First-principles data

We ran r²SCAN+rVV10 on CdCl6Sn2 (space group C2/m) and found that its valence band DOS mass is 3.8 m₀, its effective valence band density of states (300 K) is 1.8e+20 per cm³ and its energy offset between the first and second valence bands is 0.14 eV.

We ran r²SCAN+rVV10 on F8Ge2Sn (space group C2/m) and found that its valence band DOS mass is 6.8 m₀, its effective valence band density of states (300 K) is 4.4e+20 per cm³ and its energy offset between the first and second valence bands is 0.17 eV.

We ran r²SCAN+U+rVV10 on AgFeCl3 (space group C2/m) and found that its valence band DOS mass is 18 m₀, its effective valence band density of states (300 K) is 1.9e+21 per cm³ and its separation of the two highest valence bands in the VBM spin channel is 0.00 eV.

When Tl4CeS4 (space group C2/m) is calculated with r²SCAN+rVV10, the valence band DOS mass is 2.5 m₀, the effective valence band density of states (300 K) is 1e+20 per cm³ and the energy offset between the first and second valence bands is 0.00 eV.

When AcH2NO5 (space group P21) is calculated with r²SCAN+rVV10, the valence band DOS mass is 9.9 m₀, the effective valence band density of states (300 K) is 7.8e+20 per cm³ and the energy offset between the first and second valence bands is 0.03 eV.